Within r²SCAN with hybrid band edges, the amorphous Sm0.6Hf0.4O1.7–4H-SiC interface (remark: a learned potential made the glass; this method failed a lab check: barrier for electrons; 4f levels left out) is found to have a conduction-band offset ΔE_c (Sm0.6Hf0.4O1.7 minus 4H-SiC) of 0.458 eV.
a Bi(0001) (R-3m)/MgGeP2(110) (I-42d) Schottky contact was studied in r²SCAN+rVV10 with HSE06 band edges (remark: this method failed a lab check: a barrier's change between two metals on one substrate), where its n-type SBH equals 1.04 eV and its p-type SBH equals 1.05 eV.
the 1L SnSe/Bi(0001) interface was studied in r²SCAN+rVV10 with HSE06 band edges (remark: this method failed a lab check: a barrier's change between two contacts, against spectra), where its n-type SBH equals 0.798 eV and its p-type SBH equals 0.747 eV.
the 1L α-In2Se3 (octahedral In down)/PdTe2 interface was studied in r²SCAN+rVV10 with HSE06 band edges (remark: this method failed a lab check: a barrier's change between two contacts, against spectra), where its n-type SBH equals -0.318 eV and its p-type SBH equals 1.856 eV.
Within r²SCAN+rVV10 with HSE06 band edges, Pd(001) deposited on TiO2-terminated SrTiO3(001) is found to have an n-type SBH of 0.81 eV.
a TaB2(10-12) (P6/mmm)/SrMg2N2(10-11) (P-3m1) Schottky contact, lattice match 3 was studied in r²SCAN+rVV10 with HSE06 band edges (remark: this method failed a lab check: a barrier's change between two metals on one substrate), where its n-type SBH equals 0.738 eV and its p-type SBH equals 2.21 eV.
Hf5Ga3 on In2AsP(001) was studied in r²SCAN with HSE06 band edges (remark: this method failed its lab check), where its n-type SBH equals 0.01 eV and its p-type SBH equals 0.74 eV.
a ZrN(100) (Fm-3m)/LaP(100) (Fm-3m) Schottky contact was studied in r²SCAN+rVV10 with HSE06 band edges (remark: this method failed a lab check: a barrier's change between two metals on one substrate), where its n-type SBH equals -0.47 eV and its p-type SBH equals 0.54 eV.
the interface between Er3Si5 and diamond(110) was studied in r²SCAN with HSE06 band edges (remark: this method failed its lab check; 4f levels left out), where its n-type SBH equals 4.08 eV and its p-type SBH equals 1.22 eV.
Within r²SCAN+rVV10 with HSE06 band edges, P63/mmc TaS2(0001) on C2/c SnNb2O6(100) (remark: this method failed a lab check: a barrier's change between two metals on one substrate) is found to have an n-type SBH of 2.32 eV and a p-type SBH of 0.17 eV.
P21/m TaSe3(001) on Fddd Ag2SeO4(011) was studied in r²SCAN+rVV10 with HSE06 band edges (remark: this method failed a lab check: a barrier's change between two metals on one substrate), where its n-type SBH equals 1.05 eV and its p-type SBH equals 0.99 eV.
a TiSi2(111) (Fddd)/BaNb2O6(001) (C222_1) Schottky contact was studied in r²SCAN+rVV10 with HSE06 band edges (remark: this method failed a lab check: a barrier's change between two metals on one substrate), where its n-type SBH equals 0.43 eV and its p-type SBH equals 3.91 eV.
the interface between Ta5Si3 and Si(100), with Pt segregation was studied in r²SCAN with HSE06 band edges (remark: this method failed its lab check), where its n-type SBH equals 0.60 eV and its p-type SBH equals 0.52 eV.
Experimentally, W on SiO2 (amorphous) has a Schottky barrier for electrons of 3.6 eV (film). Within r²SCAN+rVV10 with HSE06 band edges, W(110) deposited on quartz-structured SiO2(0001) is found to have an n-type SBH of 2.48 eV.
In(101) deposited on baddeleyite-structured ZrO2(−111) was studied in r²SCAN+rVV10 with HSE06 band edges, where its n-type SBH equals 1.08 eV.
a TiN(100) (Fm-3m)/AuBr(001) (P4_2/ncm) Schottky contact was studied in r²SCAN+rVV10 with HSE06 band edges (remark: this method failed a lab check: a barrier's change between two metals on one substrate), where its n-type SBH equals 0.636 eV and its p-type SBH equals 1.87 eV.
Within r²SCAN+rVV10 with HSE06 band edges, a Ta2Se(001) (P4/nmm)/CdTe(100) (F-43m) Schottky contact (remark: this method failed a lab check: a barrier's change between two metals on one substrate) is found to have an n-type SBH of 0.189 eV and a p-type SBH of 1.10 eV.
Within r²SCAN with HSE06 band edges, the interface between YIn and GaAs(110) (remark: this method failed its lab check) is found to have an n-type SBH of 0.46 eV and a p-type SBH of 0.76 eV.
Fm-3m Rh(100) on I-43m Ca4Al6O13(100) was studied in r²SCAN+rVV10 with HSE06 band edges (remark: this method failed a lab check: a barrier's change between two metals on one substrate), where its n-type SBH equals 3.26 eV and its p-type SBH equals 2.34 eV.
Ga(010) on YOF(0001) (rhombohedral oxyfluoride structure) was studied in r²SCAN+rVV10 with HSE06 band edges, where its n-type SBH equals 3.02 eV.
a Ru(10-11) (P6_3/mmc)/BiGaO3(010) (Pcca) Schottky contact was studied in r²SCAN+rVV10 with HSE06 band edges (remark: this method failed a lab check: a barrier's change between two metals on one substrate), where its n-type SBH equals 0.47 eV and its p-type SBH equals 2.47 eV.